First-principles data

With DFT (PBE), we obtain for Cs3KAg4 (Pm-3m) a volume of the conventional unit cell of 437.4 Å³ and a number of formula units Z of 1.